Compound	Space group	System	Functional	Result
Ti2Ga3Al	Cmmm	-	DFT-r2SCAN	formation energy -0.5 eV/atom
tetragonal BrCo2Na5S4	I4mm, no. 107	-	DFT-r2SCAN	ratio of bulk modulus to shear modulus 2.02; longitudinal acoustic velocity 4.57 km s⁻¹; transverse acoustic velocity 2.50 km s⁻¹; mean sound speed 2.78 km s⁻¹; Debye temperature θD 299 K; κph,min 0.69 W m⁻¹ K⁻¹
Ba3Au4In4	Immm	-	DFT-r2SCAN	worst-axis ρ0λ 33.0 ×10⁻¹⁶ Ω m²
rhombohedral AgAl3Ti2	R-3m, no. 166	-	DFT-r2SCAN	plasma frequency 3.24 eV; root mean square (RMS) electron velocity on the Fermi surface 4.09 ×10⁵ m/s; product of resistivity and mean free path 19.9 ×10⁻¹⁶ Ω m²; minimum plasma energy ħω_p 3.08 eV; ħω_p (max) 3.53 eV; ρλ product along the best axis 16.6 ×10⁻¹⁶ Ω m²
cubic Mn	Fm-3m, no. 225	Zn on a lattice site (Zn_Mn), 1/27 substitution	DFT-r2SCAN	unit-cell parameter a 3.482 Å; ⟨dNN⟩ (dopant site, 12-fold coordination) 2.536 Å; ΔV/V (per-atom volumes) 1.004 %
Ba2InBiO	P21/m	at 300 K	r2SCAN+rVV10	median phonon MFP for thermal transport 25 nm; median speed of heat-carrying phonons 1.6 km s⁻¹; median phonon scattering time for heat-carrying modes 16 ps
Cs2TlBiBr6	P21/c	-	r2SCAN+rVV10	calculated bandgap 2.3 eV
Ba3BiN	P63/mmc	holes	HSE06 + SOC	S (900 K, doping 1e+18 cm⁻³) 525 μV/K; S (900 K, doping 1e+19 cm⁻³) 342 μV/K; S (900 K, doping 1e+20 cm⁻³) 169 μV/K; S (900 K, doping 1e+21 cm⁻³) 74 μV/K
CrMoO4	I41md	-	DFT-HSE06	maximum absolute site-projected moment within Cr spheres 2.46 μ_B; maximum absolute site-projected moment within Mo spheres 0.60 μ_B
LaScPt2Si2	P-3m1	-	DFT-r2SCAN	interband ε2 at 0.5 eV 14; interband ε2 at 0.75 eV 22; interband ε2 at 1 eV 20; interband ε2 at 1.25 eV 20; interband ε2 at 1.5 eV 18; interband ε2 at 2 eV 12
tetragonal Mg2Se4Si	I-42m, no. 121	-	r2SCAN+rVV10	Mg root mean square displacement (1D RMSD) at 0 K 0.062 Å; Si root mean square displacement (1D RMSD) at 0 K 0.050 Å; Se root mean square displacement (1D RMSD) at 0 K 0.048 Å
rhombohedral PtS6SnTi	R3, no. 146	-	rVV10	frequency of the lowest Γ-point optical mode (negative values denote imaginary frequencies) 29.07 cm^-1
monoclinic Ba2Se4SnSr	P2/m, no. 10	-	r2SCAN+rVV10 shifted to the HSE06 gap	n(589 nm) at 7° from the a axis 2.78; refractive index (589 nm, nearly ⊥ ab plane) 2.81; refractive index for 589 nm light polarised parallel to the b-axis 2.84
orthorhombic Cl6GeSc4	Pbam, no. 55	-	r2SCAN+rVV10	cell volume per atom 26 Å3/atom
trigonal CdHgTe6Zn4	P3m1, no. 156	-	DFT-HSE06	calculated bandgap 1.2 eV
post-perovskite CaO3Rh	-	-	DFT-r2SCAN	rigidity modulus 85 GPa; Young's modulus 219 GPa